[PBEsol] SnGe5 (space group Cmc21): unit cell volume = 590.2 Å³, number of atoms in the cell = 24
[HSE06] Hf3As4 (space group I-43d): cell volume (Z = 4) = 531.4 Å³, volume per atom = 18.98 Å³